Calculated properties

Formula & Space group & Theory & Energy offset between the first and second valence bands [eV] \\
\hline
CaYBiSe4 & P2/m & r2SCAN+rVV10 & 0.55 \\
LiAgIn2Te4 & I-42m & r2SCAN+rVV10 & 0.00 \\
Ac2GeI2 & P-3m1 & r2SCAN+rVV10 & 0.00 \\
NaVMoO6 & Cm & r²SCAN & 0.09 \\
K2BaSnTe4 & I-42m & r2SCAN+rVV10 & 0.17 \\
CaSiN2 & Cmce & r²SCAN & 0.20 \\
Rb2TlTaS4 & I-4 & r2SCAN+rVV10 & 0.86 \\
C12H15ClO3 & P2_1 & r2SCAN+rVV10 & 0.01 \\